Simulation summary

compound & symmetry & method & result \\
\hline
Ba6AsP3 & R3 & r²SCAN+rVV10 and r²SCAN & electron Fröhlich parameter αe 0.939; binding energy of the electron polaron 25 meV; polaron-renormalized electron effective mass 0.34 mₑ; effective longitudinal optical phonon frequency 26 meV \\
LaAuTe2 & Pbcm & r²SCAN+rVV10 and r²SCAN & electron Fröhlich parameter αe 0.491; binding energy of the electron polaron 8.5 meV; polaron-renormalized electron effective mass 0.28 mₑ; Fröhlich α (holes) 0.632; binding energy of the hole polaron 10 meV \\
potassium tantalum selenide K3TaSe4 & Pnma, No. 62 & r²SCAN+rVV10 and r²SCAN & electron Fröhlich parameter αe 6.76; Fröhlich α (holes) 4.48; binding energy of the hole polaron 77 meV; hole effective mass including the polaron correction 5.0 mₑ; effective longitudinal optical phonon frequency 16 meV \\
CaZn(TeO3)2 & C2/c, No. 15 & r²SCAN+rVV10 and r²SCAN & electron Fröhlich parameter αe 5.11; binding energy of the electron polaron 251 meV; polaron-renormalized electron effective mass 10 mₑ; Fröhlich α (holes) 7.68; effective longitudinal optical phonon frequency 46 meV \\
InGa3Se4 & P63mc & r²SCAN+rVV10 and r²SCAN & electron Fröhlich parameter αe 0.263; binding energy of the electron polaron 7.6 meV; polaron-renormalized electron effective mass 0.14 mₑ; Fröhlich α (holes) 0.580; binding energy of the hole polaron 17 meV; hole effective mass including the polaron correction 0.39 mₑ \\
AuOF & R-3, No. 148 & r2SCAN & electron Fröhlich parameter αe 1.18; binding energy of the electron polaron 51 meV; polaron-renormalized electron effective mass 2.2 mₑ; Fröhlich α (holes) 1.89; binding energy of the hole polaron 82 meV; hole effective mass including the polaron correction 6.6 mₑ \\
Mg2ZnBN3 & P63/mmc & r2SCAN & electron Fröhlich parameter αe 0.792; binding energy of the electron polaron 57 meV; polaron-renormalized electron effective mass 0.29 mₑ \\
barium silver indium oxide Ba2AgInO4 & P4/mmm, No. 123 & r2SCAN & electron Fröhlich parameter αe 1.95; binding energy of the electron polaron 77 meV; polaron-renormalized electron effective mass 0.47 mₑ; effective longitudinal optical phonon frequency 39 meV \\